Computed values

We ran r²SCAN on CdRh2O4 (Fd-3m) and found that its unit-cell volume is 685.0 Å³ and its number of formula units Z is 8. When C₅H₉O₂N (P2₁/c) is calculated with r²SCAN+rVV10, the unit cell volume (68 atoms) is 517.5 Å³ and the volume per atom is 7.610 Å³. When strontium nitride fluoride (Fd3̄m) is calculated with r²SCAN, the unit cell volume (Z = 16) is 1206 Å³ and the volume per atom is 18.84 Å³. When Zn₁₄Au₃Ca₂ (R3̄m) is calculated with r²SCAN, the unit cell volume (hexagonal axes, 57 atoms) is 945.6 Å³.